Calculated properties

DFT (r2SCAN) gives trigonal Fe4AlSi in P3m1, #156 a total spin moment of 8.67 μB/formula unit.
DFT (r2SCAN) gives tetragonal Fe5Si in P4/mmm, #123 a total spin moment of 12.29 μB/formula unit.
DFT (r2SCAN) gives monoclinic Sr2CdRhO6 in P2_1/c, #14 a total spin moment of 0.00 μB/formula unit.
DFT (r2SCAN) predicts that orthorhombic Ba2LuIn3O8 in Pmc2_1, #26 has a total spin moment of 0.00 μB/formula unit.
DFT (r2SCAN) predicts that tetragonal VMoBr6 in P4_2/m, #84 (remark: the magnetic order is undecided) has a total spin moment of 1.00 μB/formula unit.
DFT (r2SCAN) predicts that trigonal Li2Mn2Al2O7 in P-31c, #163 (remark: another spin order may be lower) has a total spin moment of 8.00 μB/formula unit.
r2SCAN+rVV10 predicts that Tl2HfBr6 in Fm-3m has a total spin moment of 0.00 μB/formula unit.
r2SCAN+rVV10 gives tetragonal Y3BiMgSe3 in P4/mmm, #123 a total spin moment of 0.00 μB/formula unit.
rVV10 gives tetragonal CoPt4Zn in P4/mmm, #123 a total spin moment of 2.72 μB/formula unit.
DFT (PBE) predicts that tetragonal MgTi10H8 in I4/mmm, #139 has a total spin moment of 0.00 μB/formula unit.
r2SCAN+U gives cubic Sr4NiRu3O12 in Im-3m, #229 a total spin moment of 0.00 μB/formula unit.
DFT (PBE) gives O3-LiVO2 (remark: in its own antiferromagnetic order) a total spin moment of 0.00 μB/formula unit.
r2SCAN+U predicts that monoclinic CsCuCoF6 in C2/c, #15 has a total spin moment of 0.00 μB/formula unit.
DFT (r2SCAN) predicts that H-LaBO3 in P2_1/m, #11 has a total spin moment of 0.00 μB/formula unit.
hybrid DFT (HSE06) predicts that tetragonal CsNaO in P4/nmm, #129 has a total spin moment of 0.00 μB/formula unit.
r2SCANh predicts that ReGa26As27 in F-43m has a total spin moment of 0.00 μB/formula unit.